DFT results

r²SCAN predicts that GdBaO2 (R-3m, no. 166) has an energy above hull of 90 meV/atom, a cohesive energy of 5.89 eV/atom, a states at Fermi level of 0.30 per eV per atom, an unenhanced Sommerfeld coefficient of 2.80 mJ/(mol K²) and a density of 7.81 g/cm³.
r²SCAN predicts that Sc6P5Cl (C2/m, no. 12) has an energy above hull of 0.0 meV/atom, a cohesive energy of 5.28 eV/atom, a states at Fermi level of 0.30 per eV per atom, an unenhanced Sommerfeld coefficient of 8.6 mJ/(mol K²) and a density of 3.38 g/cm³.
r²SCAN predicts that Ni3ScGe2 (P6_3/mmc, no. 194) has an energy above hull of 40 meV/atom, a cohesive energy of 4.83 eV/atom, a states at Fermi level of 0.56 per eV per atom, an unenhanced Sommerfeld coefficient of 7.86 mJ/(mol K²) and a density of 7.33 g/cm³.
r²SCAN+rVV10 gives IrTa2Se6 (C2/m, no. 12) an energy above hull of 76 meV/atom, a cohesive energy of 5.23 eV/atom, a states at Fermi level of 0.17 per eV per atom, an unenhanced Sommerfeld coefficient of 3.60 mJ/(mol K²), a density of 8.49 g/cm³ and a formation energy with spin-orbit coupling of -0.729 eV/atom.
r²SCAN+U predicts that Sr2V2OF10 (Cmce) has an energy above hull of 8 meV/atom, a states at Fermi level of 0.42 per eV per atom, an unenhanced Sommerfeld coefficient of 14.8 mJ/(mol K²) and a density of 3.92 g/cm³.
r²SCAN+U+rVV10 gives CuAg5Br8 (I-4, no. 82) an energy above hull of 37 meV/atom, a states at Fermi level of 0.82 per eV per atom, an unenhanced Sommerfeld coefficient of 26.9 mJ/(mol K²) and a density of 5.76 g/cm³.
r²SCAN gives ZrCrAl (Imma) an energy above hull of 60 meV/atom, a cohesive energy of 4.56 eV/atom, a states at Fermi level of 0.58 per eV per atom, an unenhanced Sommerfeld coefficient of 4.11 mJ/(mol K²) and a density of 5.34 g/cm³.
r²SCAN gives Ca5Sr7 (Cmmm, no. 65) an energy above hull of 10 meV/atom, a cohesive energy of 1.91 eV/atom, a states at Fermi level of 0.41 per eV per atom, an unenhanced Sommerfeld coefficient of 11.6 mJ/(mol K²) and a density of 2.24 g/cm³.